Simulation summary

Calculations on HoPS in #62 (evaluated at temperature T = 600 K) with r2SCAN yield a 50% thermal conductivity accumulation frequency of 70 cm-1 and a 90% thermal conductivity accumulation frequency of 161 cm-1.
With r2SCAN+U, we obtain for monoclinic MnCoLa₂O₆ (evaluated at temperature T = 300 K) a 50% thermal conductivity accumulation frequency of 52 cm-1 and a 90% thermal conductivity accumulation frequency of 223 cm-1.
With r2SCAN, we obtain for Sr₃SiP₄ in #62 (evaluated at temperature T = 300 K) a 50% thermal conductivity accumulation frequency of 42 cm-1 and a 90% thermal conductivity accumulation frequency of 107 cm-1.
Calculations on NbCrBiO₆ in #35 (evaluated at temperature T = 600 K) with r2SCAN+U yield a 50% thermal conductivity accumulation frequency of 74 cm-1 and a 90% thermal conductivity accumulation frequency of 314 cm-1.
With r2SCAN, we obtain for BaMg3(P2O7)2 in P21/c (at 300 K) a 50% thermal conductivity accumulation frequency of 56 cm-1 and a 90% thermal conductivity accumulation frequency of 207 cm-1.
With r2SCAN, we obtain for YScW2N6 in C2/c (at 300 K) a 50% thermal conductivity accumulation frequency of 50 cm-1 and a 90% thermal conductivity accumulation frequency of 141 cm-1.
With r2SCAN, we obtain for CdMg₂O₃ in #9 (evaluated at temperature T = 600 K) a 50% thermal conductivity accumulation frequency of 55 cm-1 and a 90% thermal conductivity accumulation frequency of 251 cm-1.
Calculations on rock-salt TiC in Fm-3m (at 600 K) with r2SCAN yield a 50% thermal conductivity accumulation frequency of 217 cm-1 and a 90% thermal conductivity accumulation frequency of 527 cm-1.
With r2SCAN, we obtain for Nd2Sn2O7 in Fd-3m (at 300 K) a 50% thermal conductivity accumulation frequency of 52 cm-1 and a 90% thermal conductivity accumulation frequency of 171 cm-1.
Calculations on ZrCaK₂Se₄ in #10 (evaluated at temperature T = 300 K) with r2SCAN+rVV10 yield a 50% thermal conductivity accumulation frequency of 63 cm-1 and a 90% thermal conductivity accumulation frequency of 131 cm-1.
With r2SCAN+rVV10, we obtain for HfGeTe₄ in #36 (evaluated at temperature T = 600 K) a 50% thermal conductivity accumulation frequency of 31 cm-1 and a 90% thermal conductivity accumulation frequency of 72 cm-1.
With r2SCAN+rVV10, we obtain for Ca₅As₄ in #64 (evaluated at temperature T = 300 K) a 50% thermal conductivity accumulation frequency of 48 cm-1 and a 90% thermal conductivity accumulation frequency of 139 cm-1.
With r2SCAN, we obtain for SnCrAgS₄ in #74 (evaluated at temperature T = 600 K) a 50% thermal conductivity accumulation frequency of 38 cm-1 and a 90% thermal conductivity accumulation frequency of 142 cm-1.
Calculations on TiCoY₂O₆ in #14 (evaluated at temperature T = 300 K) with r2SCAN+U yield a 50% thermal conductivity accumulation frequency of 63 cm-1 and a 90% thermal conductivity accumulation frequency of 204 cm-1.
Calculations on BaSi₆N₈ in #44 (evaluated at temperature T = 300 K) with r2SCAN yield a 50% thermal conductivity accumulation frequency of 141 cm-1 and a 90% thermal conductivity accumulation frequency of 397 cm-1.
With r2SCAN, we obtain for MgB₂O₄ in #15 (evaluated at temperature T = 300 K) a 50% thermal conductivity accumulation frequency of 143 cm-1 and a 90% thermal conductivity accumulation frequency of 409 cm-1.
With r2SCAN+rVV10, we obtain for InSbTe3 in P21/m (at 300 K) a 50% thermal conductivity accumulation frequency of 25 cm-1 and a 90% thermal conductivity accumulation frequency of 74 cm-1.
With r2SCAN+U, we obtain for beta-NiB₄O₇ (evaluated at temperature T = 600 K) a 50% thermal conductivity accumulation frequency of 123 cm-1 and a 90% thermal conductivity accumulation frequency of 471 cm-1.
Calculations on Ba3Al2F12 in Pnnm (at 300 K) with r2SCAN yield a 50% thermal conductivity accumulation frequency of 41 cm-1 and a 90% thermal conductivity accumulation frequency of 286 cm-1.
With r2SCAN, we obtain for TaNdNaKO₅ in #129 (evaluated at temperature T = 300 K) a 50% thermal conductivity accumulation frequency of 46 cm-1 and a 90% thermal conductivity accumulation frequency of 259 cm-1.
Calculations on chalcopyrite MgGeAs₂ (evaluated at temperature T = 300 K) with r2SCAN yield a 50% thermal conductivity accumulation frequency of 47 cm-1 and a 90% thermal conductivity accumulation frequency of 104 cm-1.
Calculations on AgYSeS in #4 (evaluated at temperature T = 300 K) with r2SCAN yield a 50% thermal conductivity accumulation frequency of 34 cm-1 and a 90% thermal conductivity accumulation frequency of 130 cm-1.
Calculations on Hf₅Ge₃ in #193 (evaluated at temperature T = 300 K) with r2SCAN yield a 50% thermal conductivity accumulation frequency of 57 cm-1 and a 90% thermal conductivity accumulation frequency of 140 cm-1.
With r2SCAN, we obtain for TiN (evaluated at temperature T = 600 K) a 50% thermal conductivity accumulation frequency of 165 cm-1 and a 90% thermal conductivity accumulation frequency of 215 cm-1.